- Na2Lu2SO3 (C2): HSE06 (remark: doubtful: the cell's symmetry or starting geometry may have kept it from a lower structure) cell volume 249.6 Å³, number of atoms in the cell 16
- Li2PuN2 (P-3m1): r2SCAN cell volume 57.95 Å³, number of formula units Z 1, volume per atom 11.59 Å³
- Re2RuZn2P3 (Pm): r2SCAN+rVV10 cell volume (80 atoms) 1142 Å³
- KSrSnBiO6 (F-43m): PBE cell volume 585.9 Å³, number of formula units Z 4
- Mg4ZnSe5 (R3m): HSE06+D3 cell volume (hexagonal axes) 738.0 Å³, number of formula units Z 3
- CoGe2Al6 (P-62m): r2SCAN cell volume (Z = 1) 141.8 Å³
- SnGe3Te4 (Cm): PBEsol cell volume (16 atoms) 435.7 Å³
- AgSbSe3 (C2/m): r2SCAN cell volume 549.1 Å³, number of formula units Z 4
- Zr2RuSi3 (P63/mmc): PBEsol cell volume 180.6 Å³, number of formula units Z 2, volume per atom 15.05 Å³
- L1₂-ordered Pd3Ag: r2SCAN cell volume (4 atoms) 61.70 Å³
- ThSi2 (P6/mmm): HSEsol cell volume (Z = 1) 59.67 Å³
- CsBiMo2O8 (P2/c): r2SCAN cell volume 404.4 Å³, number of atoms in the cell 24
- Y2AsBr2 (R-3m): LDA cell volume (hexagonal axes) 392.1 Å³, number of formula units Z 3
- K2Tl3 (I4/mmm): HISS+SOC cell volume 761.7 Å³, number of formula units Z 4
- GaB7In4P8As4 (Fmm2): PET-OMat-S (machine-learned potential) cell volume (Z = 4) 1663 Å³
- YIn2Cu3O6 (C2/m): PBEsol cell volume 338.2 Å³, number of atoms in the cell 24
- Ba2Sr3LaCa6 (I4mm): PBEsol cell volume 1087 Å³, number of atoms in the cell 24
- Al8P5Sb3 (Pm): PBEsol cell volume 373.4 Å³, number of formula units Z 1
- NaCu2VO4 (Pmn21): r2SCAN+U cell volume 199.5 Å³, number of atoms in the cell 16
- tetragonal NaAlH4: r2SCAN+rVV10 cell volume (Z = 4) 265.9 Å³
- K2Mn3S4 (P2/c): PBE cell volume (Z = 2) 411.5 Å³
- NaFeBr3 (Ama2): r2SCAN+U+rVV10 cell volume (20 atoms) 602.6 Å³, volume per atom 30.13 Å³
- SiF4 (I-43m): HSE06+D3 cell volume 159.3 Å³, number of atoms in the cell 10
- Li2PdGe (F-43m): PBEsol cell volume 214.6 Å³, number of formula units Z 4
- Ag2SnS2Te (Cmc21): MACE-MPA-0 (machine-learned potential) cell volume 669.9 Å³, number of atoms in the cell 24
- Pb3SnS2Te2 (P4/mmm): r2SCAN cell volume 245.0 Å³, number of atoms in the cell 8
- ZrTiSi2O8 (C222): PBEsol cell volume 256.8 Å³, number of formula units Z 2
- Sr2AsF (Cmcm): r2SCAN cell volume 415.2 Å³, number of formula units Z 4, volume per atom 25.95 Å³
- RbCl5 (Cm): r2SCAN+rVV10 cell volume 363.1 Å³, number of atoms in the cell 12
- Li2CdGeS4 (Pmn21): SCAN cell volume (Z = 2) 338.9 Å³
- zinc-blende AlP (F-43m): HSE06 cell volume (Z = 4) 164.5 Å³
- FeNiO3 (R-3): PET-OMat-S (machine-learned potential) cell volume (hexagonal axes) 304.6 Å³, number of atoms in the cell 30